Simulation summary

## MnFe4 (R-3m)
DFT (PBE) results
remark: doubtful
unit cell volume (hexagonal axes, Z = 3): 156.9 Å³
volume per atom: 10.46 Å³

## Zr6C2N (P42/mnm)
DFT (r2SCAN) results
unit cell volume: 302.7 Å³
number of atoms in the cell: 18

## C₉H₆CrO₃ (P2₁/m, #11)
DFT-LDA results
unit cell volume (Z = 2): 378.6 Å³
volume per atom: 9.962 Å³

## CuAl (Amm2, #38)
DFT (PBEsol) results
unit cell volume (12 atoms): 174.1 Å³

## Mg₅Ga₄Al₄ (I4/m, #87)
DFT (PBEsol) results
unit cell volume (Z = 2): 487.0 Å³

## monazite-type LaCrO₄
r2SCAN+rVV10 results
unit cell volume (Z = 4): 325.0 Å³
volume per atom: 13.54 Å³

## InGeF₃ (Cm, #8)
r2SCAN+rVV10 results
unit cell volume: 195.8 Å³
number of atoms in the cell: 10

## Ir₄Zn₃Si (Im3̄m, #229)
DFT (r2SCAN) results
unit cell volume (16 atoms): 212.6 Å³